First-principles data

Ir7Al in Fm-3m, no. 225 by r2SCAN meta-GGA → per-atom electron population of the occupied Ir(5d) states 7.9, Ir 5d-band center vs. EF (occupied states) -3.71 eV, per-atom electron population of the occupied Al(3p) states 2.3, Al 3p-band center vs. EF (occupied states) -5.10 eV